Calculated properties

With r2SCAN, we obtain for intermetallic YMg2In (P4/mmm, no. 123) an interband part of Im ε(ω) at a photon energy of 0.5 eV of 44, an interband part of Im ε(ω) at a photon energy of 0.75 eV of 26, an interband part of Im ε(ω) at a photon energy of 1 eV of 20, an interband part of Im ε(ω) at a photon energy of 1.25 eV of 17, an interband part of Im ε(ω) at a photon energy of 1.5 eV of 15 and an interband part of Im ε(ω) at a photon energy of 2 eV of 15. Calculations on the palladium platinum germanide Pd6Pt2Ge (P-1, no. 2) with r2SCAN yield an interband part of Im ε(ω) at a photon energy of 0.5 eV of 157, an interband part of Im ε(ω) at a photon energy of 0.75 eV of 83, an interband part of Im ε(ω) at a photon energy of 1 eV of 53, an interband part of Im ε(ω) at a photon energy of 1.25 eV of 38, an interband part of Im ε(ω) at a photon energy of 1.5 eV of 29 and an interband part of Im ε(ω) at a photon energy of 2 eV of 21. With r2SCAN, we obtain for ScTiRu2 (P4/mmm) an interband part of Im ε(ω) at a photon energy of 3 eV of 22 and an interband part of Im ε(ω) at a photon energy of 5 eV of 16. With r2SCAN, we obtain for VRu2Pd (P4/mmm) an interband part of Im ε(ω) at a photon energy of 3 eV of 24 and an interband part of Im ε(ω) at a photon energy of 5 eV of 6.5. With r2SCAN, we obtain for intermetallic TbAu3Al7 (R-3c, no. 167) an interband part of Im ε(ω) at a photon energy of 0.5 eV of 20, an interband part of Im ε(ω) at a photon energy of 0.75 eV of 18, an interband part of Im ε(ω) at a photon energy of 1 eV of 26, an interband part of Im ε(ω) at a photon energy of 1.25 eV of 31, an interband part of Im ε(ω) at a photon energy of 1.5 eV of 29 and an interband part of Im ε(ω) at a photon energy of 2 eV of 32. With r2SCAN, we obtain for SrMgRhCu (R3m) an interband part of Im ε(ω) at a photon energy of 3 eV of 8.3 and an interband part of Im ε(ω) at a photon energy of 5 eV of 3.2. With r2SCAN, we obtain for BaRh2AsP (I4mm, no. 107) an interband part of Im ε(ω) at a photon energy of 0.5 eV of 26, an interband part of Im ε(ω) at a photon energy of 0.75 eV of 15, an interband part of Im ε(ω) at a photon energy of 1 eV of 17, an interband part of Im ε(ω) at a photon energy of 1.25 eV of 17, an interband part of Im ε(ω) at a photon energy of 1.5 eV of 13 and an interband part of Im ε(ω) at a photon energy of 2 eV of 8.7. With r²SCAN+rVV10, we obtain for PdSiTe4 (C2/m) an interband part of Im ε(ω) at a photon energy of 3 eV of 9.9 and an interband part of Im ε(ω) at a photon energy of 5 eV of 8.3. Calculations on intermetallic WOs3 (P6_3/mmc, no. 194) with r2SCAN yield an interband part of Im ε(ω) at a photon energy of 0.5 eV of 84, an interband part of Im ε(ω) at a photon energy of 0.75 eV of 39, an interband part of Im ε(ω) at a photon energy of 1 eV of 31, an interband part of Im ε(ω) at a photon energy of 1.25 eV of 35, an interband part of Im ε(ω) at a photon energy of 1.5 eV of 25 and an interband part of Im ε(ω) at a photon energy of 2 eV of 19. With r2SCAN, we obtain for B2 YbZn (Pm-3m) an interband part of Im ε(ω) at a photon energy of 3 eV of 11 and an interband part of Im ε(ω) at a photon energy of 5 eV of 4.3. Calculations on intermetallic ScMg16Al12 (I-43m, no. 217) with r2SCAN yield an interband part of Im ε(ω) at a photon energy of 0.5 eV of 130, an interband part of Im ε(ω) at a photon energy of 0.75 eV of 80, an interband part of Im ε(ω) at a photon energy of 1 eV of 68, an interband part of Im ε(ω) at a photon energy of 1.25 eV of 72, an interband part of Im ε(ω) at a photon energy of 1.5 eV of 62 and an interband part of Im ε(ω) at a photon energy of 2 eV of 27. Calculations on the zirconium aluminum silicide Zr4AlSi (I422, no. 97) with r2SCAN yield an interband part of Im ε(ω) at a photon energy of 0.5 eV of 69, an interband part of Im ε(ω) at a photon energy of 0.75 eV of 42, an interband part of Im ε(ω) at a photon energy of 1 eV of 33, an interband part of Im ε(ω) at a photon energy of 1.25 eV of 23, an interband part of Im ε(ω) at a photon energy of 1.5 eV of 19 and an interband part of Im ε(ω) at a photon energy of 2 eV of 17. With r2SCAN, we obtain for intermetallic Sr2Mg15In2 (R-3m, no. 166) an interband part of Im ε(ω) at a photon energy of 3 eV of 5.2 and an interband part of Im ε(ω) at a photon energy of 5 eV of 1.2. Calculations on CaLa2CBi (P4/mmm, no. 123) with r²SCAN+rVV10 yield an interband part of Im ε(ω) at a photon energy of 0.5 eV of 18, an interband part of Im ε(ω) at a photon energy of 0.75 eV of 10, an interband part of Im ε(ω) at a photon energy of 1 eV of 11, an interband part of Im ε(ω) at a photon energy of 1.25 eV of 12, an interband part of Im ε(ω) at a photon energy of 1.5 eV of 8.6 and an interband part of Im ε(ω) at a photon energy of 2 eV of 7.2. With r2SCAN, we obtain for intermetallic La3Mg2Al (P-3m1, no. 164) an interband part of Im ε(ω) at a photon energy of 0.5 eV of 35, an interband part of Im ε(ω) at a photon energy of 0.75 eV of 21, an interband part of Im ε(ω) at a photon energy of 1 eV of 31, an interband part of Im ε(ω) at a photon energy of 1.25 eV of 36, an interband part of Im ε(ω) at a photon energy of 1.5 eV of 32 and an interband part of Im ε(ω) at a photon energy of 2 eV of 22. With r2SCAN, we obtain for BaIr2Ge2 (Fddd) an interband part of Im ε(ω) at a photon energy of 0.5 eV of 42, an interband part of Im ε(ω) at a photon energy of 0.75 eV of 28, an interband part of Im ε(ω) at a photon energy of 1 eV of 23, an interband part of Im ε(ω) at a photon energy of 1.25 eV of 16, an interband part of Im ε(ω) at a photon energy of 1.5 eV of 12 and an interband part of Im ε(ω) at a photon energy of 2 eV of 10. With r2SCAN, we obtain for the iron chromium nitride FeCrN2 (I-42d, no. 122) an interband part of Im ε(ω) at a photon energy of 0.5 eV of 41, an interband part of Im ε(ω) at a photon energy of 0.75 eV of 28, an interband part of Im ε(ω) at a photon energy of 1 eV of 15, an interband part of Im ε(ω) at a photon energy of 1.25 eV of 11, an interband part of Im ε(ω) at a photon energy of 1.5 eV of 10 and an interband part of Im ε(ω) at a photon energy of 2 eV of 12. With r2SCAN, we obtain for intermetallic NbNiSn (P6_3/mmc, no. 194) an interband part of Im ε(ω) at a photon energy of 0.5 eV of 63, an interband part of Im ε(ω) at a photon energy of 0.75 eV of 53, an interband part of Im ε(ω) at a photon energy of 1 eV of 38, an interband part of Im ε(ω) at a photon energy of 1.25 eV of 25, an interband part of Im ε(ω) at a photon energy of 1.5 eV of 22 and an interband part of Im ε(ω) at a photon energy of 2 eV of 19. With r2SCAN, we obtain for C14 Laves phase NbFe2 (P6_3/mmc, no. 194) an interband part of Im ε(ω) at a photon energy of 3 eV of 16 and an interband part of Im ε(ω) at a photon energy of 5 eV of 10. With r2SCAN, we obtain for intermetallic LaPdAuSn (P-3m1, no. 164) an interband part of Im ε(ω) at a photon energy of 3 eV of 11 and an interband part of Im ε(ω) at a photon energy of 5 eV of 8.7. With r2SCAN, we obtain for C15 GdRh2 an interband part of Im ε(ω) at a photon energy of 0.5 eV of 76, an interband part of Im ε(ω) at a photon energy of 0.75 eV of 72, an interband part of Im ε(ω) at a photon energy of 1 eV of 59, an interband part of Im ε(ω) at a photon energy of 1.25 eV of 48, an interband part of Im ε(ω) at a photon energy of 1.5 eV of 47 and an interband part of Im ε(ω) at a photon energy of 2 eV of 25. Calculations on intermetallic Ca3Pd7In2 (R-3m, no. 166) with r2SCAN yield an interband part of Im ε(ω) at a photon energy of 3 eV of 8.4 and an interband part of Im ε(ω) at a photon energy of 5 eV of 4.7. Calculations on Ti2TeS2 (P21/m) with r2SCAN yield an interband part of Im ε(ω) at a photon energy of 0.5 eV of 41, an interband part of Im ε(ω) at a photon energy of 0.75 eV of 36, an interband part of Im ε(ω) at a photon energy of 1 eV of 32, an interband part of Im ε(ω) at a photon energy of 1.25 eV of 22, an interband part of Im ε(ω) at a photon energy of 1.5 eV of 15 and an interband part of Im ε(ω) at a photon energy of 2 eV of 8.6. Calculations on Y3Mg4Pt4 (Immm) with r2SCAN yield an interband part of Im ε(ω) at a photon energy of 0.5 eV of 80, an interband part of Im ε(ω) at a photon energy of 0.75 eV of 58, an interband part of Im ε(ω) at a photon energy of 1 eV of 46, an interband part of Im ε(ω) at a photon energy of 1.25 eV of 32, an interband part of Im ε(ω) at a photon energy of 1.5 eV of 24 and an interband part of Im ε(ω) at a photon energy of 2 eV of 16.